BiGaGe7O18 (P-1)
functional: r²SCAN
computed Eg: 1.30 eV

Ge2MnSe4 (R-3m)
functional: r²SCAN
total magnetic moment per atom: 0.51 μB/atom

potassium magnesium chromium selenide (KMgCrSe3) (P21/m)
functional: r²SCAN+rVV10
potassium 3p occupation number per atom: 6.0
VBM-referenced center of mass of the occupied K 3p partial DOS: -13.95 eV
chromium 3d occupation number per atom: 4.7
VBM-referenced center of mass of the occupied Cr 3d partial DOS: -2.05 eV
selenium 4p occupation number per atom: 5.0
VBM-referenced center of mass of the occupied Se 4p partial DOS: -2.50 eV

bismuth magnesium chromium oxide (BiMgCrO5) (P21/c)
functional: r²SCAN+U
E_above_hull: 54 meV/atom
theoretical density: 5.50 g cm⁻³
DFT+SOC formation energy: -1.954 eV/atom

NbMoAs2S4 (P21/c)
functional: PBEsol
average volume per atom: 18.7 Å3/atom

Ba2Sn2Sb3 (C2/m)
functional: r²SCAN+rVV10
centroid of the occupied Sb 5s PDOS (EF = 0): -9.32 eV
antimony 5p occupation number per atom: 3.9
centroid of the occupied Sb 5p PDOS (EF = 0): -2.60 eV

GdTaO4(001) covered by Bi2SiO5(100)
functional: r²SCAN+rVV10 with HSE06 band edges
remark: 4f levels left out
ΔEv (film relative to the substrate): 0.26 eV

LaBiO4 (C2/c), Fe on Bi's site
functional: r²SCAN with HSE06 band edges
remark: further charges may be stable
N_unpaired (q = +2): 1
N_unpaired (q = +1): 2
N_unpaired (q = 0): 3
N_unpaired (q = -1): 4
N_unpaired (q = -3): 4